formula	symmetry	functional	unit cell volume (Z = 1) [Å³]
1T-HfSe2	P-3m1	r²SCAN+rVV10	75.59